Rb₂CeAg₂Te₄ [#12]
functional: hybrid DFT (HSE06)
calculated direct gap E$_{g}$^dir: 1.01 eV
calculated SOC-corrected band gap: 0.61 eV
calculated smallest direct gap including spin–orbit coupling (SOC): 0.86 eV

orthorhombic Sr$_{3}$Sn$_{4}$ [Cmcm]
functional: DFT (r2SCAN)
average interband ε₂ between 800 and 2500 nm: 19

orthorhombic MgFeC$_{2}$ [Amm2]
functional: DFT-PBEsol
shear modulus G: 65 GPa
tensile modulus: 170 GPa

CuV2O6 [P-1], gap: HSE06, wavelength: 589, thickness: 500
functional: r2SCAN+U with independent particles and HSE06's gap
variation of the optical absorption onset with polarisation: 0.13 eV
abs. coeff. (589 nm): 0.00 per μm
theoretical maximum solar cell efficiency for a film 500 nm thick: 0.4 %
independent-particle electronic dielectric constant: 4.85
Abbe number V$_{d}$: 17.9

Hg3ZnS4 [P-43m], (100) surface, ending in half a plane of Hg over 2 S, from the bulk band edges
functional: r2SCAN+rVV10
surface IP: 5.64 eV

trigonal Cs$_{2}$Al$_{2}$Sb$_{2}$O$_{7}$ [P$\bar{3}$m1], evaluated at temperature T = 600 K
functional: DFT (r2SCAN)
phonon frequency at 50% of cumulative κ$_{lat}$ (grain size 100 nm): 55 cm-1
phonon frequency at 90% of cumulative κ$_{lat}$ (grain size 100 nm): 324 cm-1

orthorhombic ZnPt$_{3}$O$_{6}$ [Cmmm], nitrogen atom occupying an oxygen lattice site, Wyckoff 8p, x = 0.21, y = 0.37, z = 0, μ$_{i}$ fixed by the competing phases the host would decompose into
functional: r2SCAN with HSE06 band edges
remark: further charges may be stable
formation energy with the Fermi level at midgap: 1.99 eV

film of SiC(110) (F$\bar{4}$3m) on GeTe(11$\bar{2}$0) (R3m)
functional: r2SCAN+rVV10 with HSE06 band edges
band offset VBM(SiC) − VBM(GeTe): -1.16 eV
band offset CBM(SiC) − CBM(GeTe): 0.35 eV

orthorhombic KCuZrS$_{3}$ [Cmcm], vanadium atom occupying a zirconium lattice site, under the most favorable growth conditions for the defect
functional: r2SCAN with HSE06 band edges
formation energy E$_{f}$ of the defect with charge +1 for a Fermi level at the top of the valence band: 0.63 eV
formation energy E$_{f}$ of the defect with charge 0 for a Fermi level at the top of the valence band: 0.75 eV
formation energy E$_{f}$ of the defect with charge -1 for a Fermi level at the top of the valence band: 1.35 eV
formation energy E$_{f}$ of the defect with charge -2 for a Fermi level at the top of the valence band: 2.56 eV

P-62m Pt2Ge(10-10) on Fm-3m ThGe(100)
functional: r2SCAN+rVV10
interface separation energy: 3.05 J m-2
minimum distance across the interface d$_{min}$: 2.43 angstrom
Φ(Pt$_{2}$Ge) − Φ(ThGe): 1.36 eV

trigonal BaPdMoO$_{6}$ [P312]
functional: DFT (r2SCAN)
V$_{zz}$ at the Ba nucleus: -8.98 ×10²¹ V/m²
η of the EFG at Ba: 0.00
unsigned quadrupole coupling constant (QCC) of Ba: 51.2 MHz
highest NQR transition frequency for Ba: 25.6 MHz
V$_{zz}$ at the Mo nucleus: 5.13 ×10²¹ V/m²
η of the EFG at Mo: 0.00

orthorhombic Y$_{5}$Sb$_{4}$Te [Immm]
functional: r2SCAN+rVV10
real part of the dielectric constant at a wavelength of 633 nm: 11
Im(ε) at 633 nm: 9.7

Pm-3m FeRh(100) on Fm-3m TaN(100)
functional: r2SCAN+rVV10
interface separation energy: 3.58 J m-2
minimum distance across the interface d$_{min}$: 2.00 angstrom
Φ(FeRh) − Φ(TaN): 0.972 eV

monoclinic ordered SnS$_{0.25}$Se$_{0.5}$Te$_{0.25}$ [C2/m]
functional: optB88-vdW
lowest zone-centre optic mode frequency (negative when imaginary): -69.68 cm-1

GaN, calcium atom occupying a gallium lattice site paired with fluorine at an interstitial site
functional: hybrid DFT (HSE06)
remark: Ca_Ga–F_i can rearrange into a lower defect
magnetic moment (q = -1): 1 μB
magnetic moment (q = -2): 0 μB

orthorhombic FePt$_{6}$Cu$_{5}$ [Immm]
functional: DFT (r2SCAN)
mean Bader atomic volume of iron: 9.4 Å³
mean Bader atomic volume of platinum: 17.1 Å³
mean Bader atomic volume of copper: 10.1 Å³

rhombohedral perovskite CsGeI$_{3}$
functional: r2SCAN+rVV10
electron effective mass for density of states calculations: 0.35 m_0
300 K effective density of conduction-band states N$_{C}$: 5.1e+18 per cm³
energy of the next conduction band above the lowest one: 0.22 eV
hole mass: 0.13 m_0
valence band DOS mass: 0.12 m_0
effective density of states in the valence band at 300 K: 1.1e+18 per cm³

orthorhombic CsInO [Cmce]
functional: r2SCAN+rVV10
real part of the dielectric constant at a wavelength of 633 nm: 1.3
Im(ε) at 633 nm: 1.4

cristobalite-like GeSe$_{2}$ [I$\bar{4}$2d], nitrogen atom occupying a selenium lattice site
functional: r2SCAN+rVV10 with HSE06 band edges
remark: further charges may be stable
spectral width of the emission at T = 300 K (e⁻ capture, initial q = 0): 0.35 eV

cubic K$_{2}$UPuO$_{6}$ [Fm$\bar{3}$m]
functional: r2SCAN+U
nearest-neighbour bond length d(U–O): 2.08 angstrom
nearest-neighbour bond length d(Pu–O): 2.22 angstrom
nearest-neighbour bond length d(K–O): 3.05 angstrom

CsNa2Sb [Fm-3m]
functional: OFR2
calculated lowest direct bandgap: 1.254 eV

tetragonal ordered Ba$_{0.5}$Sr$_{0.5}$W$_{0.5}$Mo$_{0.5}$O$_{4}$ [I$\bar{4}$]
functional: DD-RSH-CAM+SOC
calculated lowest direct bandgap: 7.711 eV

tetragonal LaAu$_{3}$Al$_{4}$ [P4/mmm]
functional: DFT (r2SCAN)
color coordinate L*: 74
CIE a*: 4
b*: 2
C* (CIELAB color): 5

orthorhombic Sn$_{2}$TaO$_{6}$ [Cmmm]
functional: r2SCAN+rVV10
D$_{calc}$: 7.60 g/cc
ΔE vs. competing phases: 114 meV per atom
atomisation energy per atom: 5.86 eV/atom
electronic density of states at the Fermi level N(E$_{F}$): 0.06 per eV per atom